Computed values

According to rMS-RPBEl, Sc6AlGaN2 (Fm-3m) has a unit cell volume of 694.0 Å³ and a number of atoms in the cell of 40.
According to PBEsol, cubic Ba2SrSeO6 (Fm-3m) has a unit cell volume of 581.0 Å³ and a number of atoms in the cell of 40.
At the r2SCAN+rVV10 level, cubic Mn-Cu-Ga compound Mn2CuGa (F-43m) shows a unit cell volume of 212.3 Å³ and a number of formula units Z of 4.
At the LAK level, C14 CaMg2 shows a unit cell volume (12 atoms) of 336.6 Å³.